When tetragonal Fr2PtO2 (space group I4/mmm, no. 139) is calculated with r2SCAN+rVV10 shifted to the HSE06 gap, the static refractive index n(0) is 1.97, the ion-clamped dielectric constant is 3.87, the n(589 nm) is 2.04, the long-wavelength Δn is 0.331, the birefringence at 589 nm is 0.400 and the V-number is 15.